formula; space group; system; method; harmonic heat capacity at 298 K by a learned potential [J/(mol K)]
Hf2Al3; Fdd2; -; a learned potential, harmonic, at constant volume, without any electrons' part, on a structure that the potential relaxed and DFT didn't; 112.5
orthorhombic ZrAu2AsP; Pmmn; -; PET-MAD, harmonic, at constant volume, on a structure that the potential relaxed and DFT didn't; 118.5
tetragonal Ir3Cu5; P4/nmm; -; PET-MAD, harmonic, at constant volume, on a structure that the potential relaxed and DFT didn't; 190.4
Ca2Ta2O7; C2/m; -; a learned potential, harmonic, at constant volume, without any electrons' part, on a structure that the potential relaxed and DFT didn't; 209
ZnCr3Ge3Ta5N16; P1; -; a learned potential, harmonic, at constant volume, without any electrons' part, on a structure that the potential relaxed and DFT didn't; 493
SrV4O9; P4/n; element: Sr; a learned potential, harmonic, at constant volume, without any electrons' part, on a structure that the potential relaxed and DFT didn't; 253
orthorhombic Ba2SnGeO6; P2_12_12_1; -; PET-MAD, harmonic, at constant volume, on a structure that the potential relaxed and DFT didn't; 198
In2AlO4; P2/m; -; PET-MAD, harmonic, at constant volume, on a structure that the potential relaxed and DFT didn't; 130.9
monoclinic Ta4CuC; Cm; -; PET-MAD, harmonic, at constant volume, on a structure that the potential relaxed and DFT didn't; 132.0
trigonal Y2ScN3; P-3m1; -; a learned potential, harmonic, at constant volume, on a structure that the potential relaxed and DFT didn't; 120.0
trigonal AlSnTaO6; P321; -; PET-MAD, harmonic, at constant volume, on a structure that the potential relaxed and DFT didn't; 160.2
trigonal CoHf2Se6; P-3m1; -; PET-MAD, harmonic, at constant volume, on a structure that the potential relaxed and DFT didn't; 214.2
monoclinic Na3Si3N5; Cm; -; a learned potential, harmonic, at constant volume, without any electrons' part, on a structure that the potential relaxed and DFT didn't; 180
hexagonal Sc3Pt8In19; P6_3/mmc; element: Sc; a learned potential, harmonic, at constant volume, without any electrons' part, on a structure that the potential relaxed and DFT didn't; 726
rhombohedral SrMn(CO3)2; R-3; -; PET-OMat, harmonic, at constant volume, on a structure that the potential relaxed and DFT didn't; 164
tetragonal Sc2IrIn8; P4/mmm; -; a learned potential, harmonic, at constant volume, without any electrons' part, on a structure that the potential relaxed and DFT didn't; 266
rhombohedral In2AsTe; R-3m; -; a learned potential, harmonic, at constant volume, without any electrons' part, on a structure that the potential relaxed and DFT didn't; 97.6
trigonal Bi2PtO6; P312; -; PET-MAD, harmonic, at constant volume, on a structure that the potential relaxed and DFT didn't; 177.3
tetragonal La3Lu5Pd4; P4/mmm; element: La, at: X; a learned potential, harmonic, at constant volume, without any electrons' part, on a structure that the potential relaxed and DFT didn't; 295
trigonal LiCr(TeO3)2; P3; -; a learned potential, harmonic, at constant volume, on a structure that the potential relaxed and DFT didn't; 188
orthorhombic ScNiAl2; Cmcm; -; a learned potential, harmonic, at constant volume, without any electrons' part, on a structure that the potential relaxed and DFT didn't; 89.2
monoclinic Ti2Ni3As4; P2_1/m; -; PET-MAD, harmonic, at constant volume, on a structure that the potential relaxed and DFT didn't; 208.8
NaMgBO3; C2/c; -; a learned potential, harmonic, at constant volume, on a structure that the potential relaxed and DFT didn't; 100.8
YFeF5; C2/c; -; a learned potential, harmonic, at constant volume, without any electrons' part, on a structure that the potential relaxed and DFT didn't; 149.8
hexagonal V36Rh17SiC18; P-6m2; element: Si; a learned potential, harmonic, at constant volume, without any electrons' part, on a structure that the potential relaxed and DFT didn't; 1390
orthorhombic Zn2GeO3; P2_12_12_1; -; PET-MAD, harmonic, at constant volume, on a structure that the potential relaxed and DFT didn't; 119.4
hexagonal Ba3AsP2; P-62m; -; a learned potential, harmonic, at constant volume, without any electrons' part, on a structure that the potential relaxed and DFT didn't; 142.8
cubic LiBiSe2; Fd-3m; element: Li; a learned potential, harmonic, at constant volume, without any electrons' part, on a structure that the potential relaxed and DFT didn't; 96.4
monoclinic Hf2Sb3Te; Cm; -; a learned potential, harmonic, at constant volume, without any electrons' part, on a structure that the potential relaxed and DFT didn't; 144.6
tetragonal Ca7B2; P4/mmm; -; PET-OMat, harmonic, at constant volume, on a structure that the potential relaxed and DFT didn't; 194.4
tetragonal CuMnInSe3; P-4; -; a learned potential, harmonic, at constant volume, without any electrons' part, on a structure that the potential relaxed and DFT didn't; 142.2
monoclinic Sc2SnTe5; Cm; -; PET-MAD, harmonic, at constant volume, on a structure that the potential relaxed and DFT didn't; 193.6